Calculated properties

We ran r2SCAN meta-GGA on hexagonal zinc monoxide (P63/m) and found that its unit cell volume is 170.7 Å³ and its number of atoms in the cell is 12.